{"compound": "YZr4Co5", "space_group": "P4/mmm", "method": "r2SCAN", "states at the Fermi level per eV per atom of its element (Y 4d)": 0.43, "states at the Fermi level per eV per atom of its element (Zr 4d)": 0.53, "states at the Fermi level per eV per atom of its element (Co 3d)": 0.17}